DFT results

1L SnSe on a Cu(111) electrode by r2SCAN+rVV10 => unrelaxed separation energy per unit area 1.123 J/m^2, height of the monolayer above the substrate surface 2.48 Å, contact work function 4.890 eV, E_vac(with sheet) − E_vac(without sheet) -0.709 eV
intermetallic La₂Pd₂In₃ (C2/m) by DFT (r2SCAN) => CIE L* 80, CIELAB a* 1, yellowness (b*) 6, colour coordinate C* (CIELAB) 6
Be₂SiS₄ (I-4), (1 1 2)-oriented surface by DFT (r2SCAN) => surface energy σ 0.67 J/m^2
potassium lead hafnium telluride K₂PbHfTe₄ (P2/m) by PET-OMAD-S (machine-learned potential) (remark: without LO-TO splitting) => highest phonon wavenumber at q = 0 (without LO–TO splitting) 147 1/cm
strontium hafnium titanium oxide Sr₄Hf₃TiO₁₂ (P-1) by DFT (r2SCAN) => electron effective mass 0.93 m_e
zirconium niobium carbide Zr₅NbC₅ (C2/m) by DFT (r2SCAN) => formation energy from the elements -0.87 eV/atom
glassy O₆₀Sn₂₀Zn₂₀, silicon dopant on a zinc site, site average at EF = Ev, reservoirs: elemental Si and hcp Zn metal by DFT (r2SCAN) (remark: the same calculation in HSE06 failed its lab check; a learned potential made the glass) => E_f (q = +2) -5.56 eV
CrF₃ (chromium(III) fluoride) (Pnma) by r2SCAN+U => net magnetization 0.00 Bohr magnetons per atom
magnesium palladium antimonide Mg₄PdSb (C2/c) by DFT (r2SCAN) => resistivity–mean free path product along the worst axis 34.4 ×10⁻¹⁶ Ω m²
intermetallic MgAuZn₂ (Pmmn) by DFT (r2SCAN) => computed band gap in the presence of spin-orbit coupling 0.00 eV
intermetallic Fe₂Pd₃Au (P4/mmm) by DFT (r2SCAN) => N(EF) including spin-orbit coupling 0.70 per eV per atom
intermetallic Zr₅Zn (P4/mmm) by DFT (PBEsol) => mean atomic volume 20.9 A^3/atom